With hybrid DFT (HSE06), we obtain for SrErIr4 (F-43m, #216) a largest single-site spin moment (m_max) of 3.033 μB. With r2SCAN shifted to the HSE06 gap, we obtain for RbIO3 (Pmn21) a n_∞ of 1.87, a high-frequency dielectric constant of 3.51, a refractive index n (λ = 589 nm) of 1.93, an optical birefringence (λ → ∞) of 0.119, a birefringence at 589 nm of 0.137 and an Abbe number V_d of 22. With r2SCAN+U, we obtain for Sr2CrUO6 (P21/c, #14) a volume of 13.5 Å³ per atom. With DFT (r2SCAN), we obtain for MgNi4Al8 (I4/mmm, #139) an elastic modulus c11 of 267 GPa, an elastic modulus c12 of 75.8 GPa, an elastic modulus c13 of 60.8 GPa, an elastic modulus c33 of 251 GPa, an elastic modulus c44 of 62.0 GPa and an elastic modulus c66 of 71.4 GPa. With hybrid DFT (HSE06), we obtain for KSn3As3 (Pnma) a calculated VBM–CBM gap of 0.87 eV. With hybrid DFT (HSE06), we obtain for NiCu2Al (I4/mmm, #139) a calculated VBM–CBM gap of 0.00 eV. Calculations on RbK3Hg4Sb4Te10Se2 (Pm) with DFT (r2SCAN) yield a max. principal κ_L (300 K, BTE, r2SCAN) of 0.30 W/m·K. Calculations on a Mo antisite on the Te site in MgMoTeO6 (P21212, #18) (in the growth that favours it most) with r2SCAN+rVV10 with HSE06 band edges (remark: further charges may be stable) yield an E_form at the VBM (q = +2) of -2.00 eV, an E_form at the VBM (q = 0) of 2.38 eV, an E_form at the VBM (q = -1) of 5.69 eV and an E_form at the VBM (q = -3) of 14.34 eV. With DFT (r2SCAN), we obtain for Sc3Zn (P63/mmc, #194) an electron population outside the atomic regions per formula unit of 0.50. Calculations on Cd3PuO6 (R-3, #148) with DFT (r2SCAN) yield a volume of 14.5 Å³ per atom. Calculations on S vacancy in Mg5SeS4 (I4/mmm) (site 4e at 0 0 0.1) with DD-RSH-CAM (remark: further charges may be stable) yield an ε(1+/2+) − E_v of 2.58 eV, an E_c − ε(1+/2+) of 1.53 eV, an ε(0/1+) − E_v of 2.91 eV and an E_c − ε(0/1+) of 1.20 eV. With r2SCAN+U, we obtain for CoIn2GeO6 (R3, #146) (at 300 K) a median free path of the heat carriers of 75 nm, a thermal-conductivity-weighted median phonon group velocity of 3.1 km s⁻¹ and a median lifetime of heat-carrying phonons of 21 ps. With r2SCAN+rVV10, we obtain for NaBaTeF (P4/nmm) a heat of formation of -2.53 eV per atom. Calculations on MgHfRuPt (F-43m, #216) with DFT (r2SCAN) yield an elastic modulus c11 of 294 GPa, an elastic modulus c12 of 122 GPa and an elastic modulus c44 of 94.2 GPa. Calculations on substitutional N on the Se site in Sr6SeS5 (C2/m, #12) with r2SCAN+rVV10 with HSE06 band edges yield a zero-phonon line energy E_ZPL for capture of a hole by the defect with charge -1 of 1.70 eV, a structural relaxation energy after a defect of charge -1 captures a hole of 0.76 eV, a ⟨ħω⟩ (h⁺ capture, initial q = -1) of 22 meV, a lower limit on the Huang–Rhys factor for hole capture by a center of charge -1 of 35.2, a classical activation energy for non-radiative capture of a hole by the defect with charge -1 of 0.29 eV and an emission maximum assuming radiative hole capture by a center of charge -1 of 0.94 eV. Calculations on Cs2PbO2 (P-1, #2) with r2SCAN+rVV10 yield a vibrational free energy at 50 K of 29 meV/atom, a vibrational free energy at 100 K of 21 meV/atom, a vibrational free energy at 200 K of -6 meV/atom, a vibrational free energy at 298 K of -44 meV/atom, a vibrational free energy at 600 K of -201 meV/atom and a vibrational free energy at 1000 K of -470 meV/atom.